Computed values

Ba2 O8 P2 Sr1 [R3̄m, #166] by r2SCAN => ratio of bulk to shear moduli (K/G) 2.13, compressional wave velocity 5.22 km/s, sound velocity v_T (shear mode) 2.80 km/s, average acoustic velocity 3.13 km/s, θ_Debye 385 K, minimum lattice thermal conductivity 1.0 W/(m K)
S4 Sc1 Ta1 [P2/m, #10] by r2SCAN+rVV10 => ratio of bulk to shear moduli (K/G) 1.38, compressional wave velocity 4.07 km/s, sound velocity v_T (shear mode) 2.48 km/s, average acoustic velocity 2.73 km/s, θ_Debye 294 K, minimum lattice thermal conductivity 0.66 W/(m K)
stannite-type Cu₂HgSnSe₄ by r2SCAN => ratio of bulk to shear moduli (K/G) 2.79, compressional wave velocity 3.72 km/s, sound velocity v_T (shear mode) 1.83 km/s, average acoustic velocity 2.06 km/s, θ_Debye 210 K, minimum lattice thermal conductivity 0.48 W/(m K)
Ge2 Te3 [R3̄m, #166] by r2SCAN+rVV10 (remark: metallic, and in good metals electrons carry most of the heat) => ratio of bulk to shear moduli (K/G) 4.48, compressional wave velocity 2.64 km/s, sound velocity v_T (shear mode) 1.09 km/s, average acoustic velocity 1.24 km/s, θ_Debye 122 K, minimum lattice thermal conductivity 0.29 W/(m K)
Ag3HfTe4 [P-43m] by r2SCAN+rVV10 (remark: metallic, and in good metals electrons carry most of the heat) => ratio of bulk to shear moduli (K/G) 4.25, compressional wave velocity 1.92 km/s, sound velocity v_T (shear mode) 0.81 km/s, average acoustic velocity 0.92 km/s, θ_Debye 87 K, minimum lattice thermal conductivity 0.20 W/(m K)
GaAl(PO4)2 [C2] by r2SCAN => ratio of bulk to shear moduli (K/G) 0.56, compressional wave velocity 4.32 km/s, sound velocity v_T (shear mode) 3.14 km/s, average acoustic velocity 3.39 km/s, θ_Debye 416 K, minimum lattice thermal conductivity 1.0 W/(m K)
Ni1 P1 S1 [P2₁/c, #14] by r2SCAN (remark: metallic, and in good metals electrons carry most of the heat) => ratio of bulk to shear moduli (K/G) 3.18, compressional wave velocity 5.59 km/s, sound velocity v_T (shear mode) 2.63 km/s, average acoustic velocity 2.96 km/s, θ_Debye 351 K, minimum lattice thermal conductivity 0.96 W/(m K)
YCuAu4Zn2 [R-3m] by r2SCAN (remark: metallic, and in good metals electrons carry most of the heat) => ratio of bulk to shear moduli (K/G) 3.95, compressional wave velocity 3.46 km/s, sound velocity v_T (shear mode) 1.51 km/s, average acoustic velocity 1.70 km/s, θ_Debye 194 K, minimum lattice thermal conductivity 0.53 W/(m K)
Sr2LaTaO6 [C2/m] by r2SCAN => ratio of bulk to shear moduli (K/G) 2.78, compressional wave velocity 5.54 km/s, sound velocity v_T (shear mode) 2.74 km/s, average acoustic velocity 3.07 km/s, θ_Debye 369 K, minimum lattice thermal conductivity 1.0 W/(m K)
Au1 Pt5 Si1 [P4/mmm, #123] by r2SCAN (remark: metallic, and in good metals electrons carry most of the heat) => ratio of bulk to shear moduli (K/G) 3.93, compressional wave velocity 4.10 km/s, sound velocity v_T (shear mode) 1.79 km/s, average acoustic velocity 2.02 km/s, θ_Debye 240 K, minimum lattice thermal conductivity 0.68 W/(m K)
C1 Ce1 P1 Ru2 [Cmcm, #63] by r2SCAN (remark: metallic, and in good metals electrons carry most of the heat) => ratio of bulk to shear moduli (K/G) 2.26, compressional wave velocity 5.95 km/s, sound velocity v_T (shear mode) 3.14 km/s, average acoustic velocity 3.51 km/s, θ_Debye 423 K, minimum lattice thermal conductivity 1.1 W/(m K)
Ce1 Mg2 Ni9 [R3̄m, #166] by r2SCAN (remark: metallic, and in good metals electrons carry most of the heat) => ratio of bulk to shear moduli (K/G) 2.14, compressional wave velocity 5.64 km/s, sound velocity v_T (shear mode) 3.02 km/s, average acoustic velocity 3.38 km/s, θ_Debye 427 K, minimum lattice thermal conductivity 1.2 W/(m K)
As1 Mg1 O6 Pt1 [P3̄1c, #163] by r2SCAN (remark: metallic, and in good metals electrons carry most of the heat) => ratio of bulk to shear moduli (K/G) 1.89, compressional wave velocity 6.05 km/s, sound velocity v_T (shear mode) 3.37 km/s, average acoustic velocity 3.75 km/s, θ_Debye 511 K, minimum lattice thermal conductivity 1.5 W/(m K)
Nb4GeB2As [P-6m2] by r2SCAN (remark: metallic, and in good metals electrons carry most of the heat) => ratio of bulk to shear moduli (K/G) 1.72, compressional wave velocity 6.72 km/s, sound velocity v_T (shear mode) 3.85 km/s, average acoustic velocity 4.28 km/s, θ_Debye 517 K, minimum lattice thermal conductivity 1.3 W/(m K)
Co3Pt2Ga8 [Cmmm] by r2SCAN (remark: metallic, and in good metals electrons carry most of the heat) => ratio of bulk to shear moduli (K/G) 2.58, compressional wave velocity 4.71 km/s, sound velocity v_T (shear mode) 2.38 km/s, average acoustic velocity 2.67 km/s, θ_Debye 323 K, minimum lattice thermal conductivity 0.87 W/(m K)
Ba1 Ir1 Sn1 [C2/m, #12] by r2SCAN (remark: metallic, and in good metals electrons carry most of the heat) => ratio of bulk to shear moduli (K/G) 1.82, compressional wave velocity 2.83 km/s, sound velocity v_T (shear mode) 1.59 km/s, average acoustic velocity 1.77 km/s, θ_Debye 172 K, minimum lattice thermal conductivity 0.36 W/(m K)
C15 CaNi₂ by r2SCAN (remark: metallic, and in good metals electrons carry most of the heat) => ratio of bulk to shear moduli (K/G) 2.26, compressional wave velocity 5.25 km/s, sound velocity v_T (shear mode) 2.77 km/s, average acoustic velocity 3.09 km/s, θ_Debye 373 K, minimum lattice thermal conductivity 0.98 W/(m K)
Ag1 Al6 Zn5 [Cmmm, #65] by r2SCAN (remark: metallic, and in good metals electrons carry most of the heat) => ratio of bulk to shear moduli (K/G) 3.18, compressional wave velocity 4.91 km/s, sound velocity v_T (shear mode) 2.31 km/s, average acoustic velocity 2.60 km/s, θ_Debye 310 K, minimum lattice thermal conductivity 0.85 W/(m K)
As1 Au1 Ba1 Sr1 [F4̄3m, #216] by r2SCAN+rVV10 => ratio of bulk to shear moduli (K/G) 1.79, compressional wave velocity 3.33 km/s, sound velocity v_T (shear mode) 1.89 km/s, average acoustic velocity 2.10 km/s, θ_Debye 203 K, minimum lattice thermal conductivity 0.42 W/(m K)
In1 Ni1 Sm1 [P6̄2m, #189] by r2SCAN (remark: metallic, and in good metals electrons carry most of the heat) => ratio of bulk to shear moduli (K/G) 2.98, compressional wave velocity 3.85 km/s, sound velocity v_T (shear mode) 1.85 km/s, average acoustic velocity 2.08 km/s, θ_Debye 225 K, minimum lattice thermal conductivity 0.56 W/(m K)
Si1 V5 [Cmmm, #65] by r2SCAN (remark: metallic, and in good metals electrons carry most of the heat) => ratio of bulk to shear moduli (K/G) 2.63, compressional wave velocity 7.11 km/s, sound velocity v_T (shear mode) 3.57 km/s, average acoustic velocity 4.01 km/s, θ_Debye 507 K, minimum lattice thermal conductivity 1.4 W/(m K)
BaRhIrAs2 [I-4m2] by r2SCAN (remark: metallic, and in good metals electrons carry most of the heat) => ratio of bulk to shear moduli (K/G) 1.96, compressional wave velocity 4.11 km/s, sound velocity v_T (shear mode) 2.27 km/s, average acoustic velocity 2.53 km/s, θ_Debye 271 K, minimum lattice thermal conductivity 0.62 W/(m K)
double perovskite Ba2MgWO6 [Fm-3m] by r2SCAN => ratio of bulk to shear moduli (K/G) 1.65, compressional wave velocity 5.83 km/s, sound velocity v_T (shear mode) 3.38 km/s, average acoustic velocity 3.75 km/s, θ_Debye 470 K, minimum lattice thermal conductivity 1.2 W/(m K)
B1 N1 Ni1 Sr1 [P4/nmm, #129] by r2SCAN (remark: metallic, and in good metals electrons carry most of the heat) => ratio of bulk to shear moduli (K/G) 1.82, compressional wave velocity 6.07 km/s, sound velocity v_T (shear mode) 3.41 km/s, average acoustic velocity 3.80 km/s, θ_Debye 479 K, minimum lattice thermal conductivity 1.3 W/(m K)
BaScGe [P4/nmm] by r2SCAN (remark: metallic, and in good metals electrons carry most of the heat) => ratio of bulk to shear moduli (K/G) 2.09, compressional wave velocity 3.63 km/s, sound velocity v_T (shear mode) 1.96 km/s, average acoustic velocity 2.19 km/s, θ_Debye 210 K, minimum lattice thermal conductivity 0.44 W/(m K)
Ca2 Cu3 Ge4 Ir1 [P4̄m2, #115] by r2SCAN (remark: metallic, and in good metals electrons carry most of the heat) => ratio of bulk to shear moduli (K/G) 3.00, compressional wave velocity 4.44 km/s, sound velocity v_T (shear mode) 2.13 km/s, average acoustic velocity 2.40 km/s, θ_Debye 276 K, minimum lattice thermal conductivity 0.72 W/(m K)
Cr1 Mn1 O6 Y1 [P3̄1c, #163] by r2SCAN+U => ratio of bulk to shear moduli (K/G) 2.63, compressional wave velocity 7.37 km/s, sound velocity v_T (shear mode) 3.70 km/s, average acoustic velocity 4.15 km/s, θ_Debye 552 K, minimum lattice thermal conductivity 1.6 W/(m K)
Au4 Ga1 [Cmmm, #65] by r2SCAN (remark: metallic, and in good metals electrons carry most of the heat) => ratio of bulk to shear moduli (K/G) 7.87, compressional wave velocity 3.03 km/s, sound velocity v_T (shear mode) 1.00 km/s, average acoustic velocity 1.14 km/s, θ_Debye 128 K, minimum lattice thermal conductivity 0.40 W/(m K)
ordered Mg₀.₅Zn₀.₅Se [R3m, #160] by r2SCAN+rVV10 => ratio of bulk to shear moduli (K/G) 2.68, compressional wave velocity 4.52 km/s, sound velocity v_T (shear mode) 2.26 km/s, average acoustic velocity 2.53 km/s, θ_Debye 261 K, minimum lattice thermal conductivity 0.60 W/(m K)
Al1 Ba5 [P4/mmm, #123] by r2SCAN (remark: metallic, and in good metals electrons carry most of the heat) => ratio of bulk to shear moduli (K/G) 1.52, compressional wave velocity 2.45 km/s, sound velocity v_T (shear mode) 1.45 km/s, average acoustic velocity 1.61 km/s, θ_Debye 125 K, minimum lattice thermal conductivity 0.20 W/(m K)
H8 K2 N4 Zn1 [P1̄, #2] by r2SCAN => ratio of bulk to shear moduli (K/G) 2.63, compressional wave velocity 3.63 km/s, sound velocity v_T (shear mode) 1.82 km/s, average acoustic velocity 2.04 km/s, θ_Debye 272 K, minimum lattice thermal conductivity 0.81 W/(m K)
Ba3 Ca4 Sr2 [C2/m, #12] by r2SCAN (remark: metallic, and in good metals electrons carry most of the heat) => ratio of bulk to shear moduli (K/G) 1.73, compressional wave velocity 2.88 km/s, sound velocity v_T (shear mode) 1.64 km/s, average acoustic velocity 1.83 km/s, θ_Debye 144 K, minimum lattice thermal conductivity 0.24 W/(m K)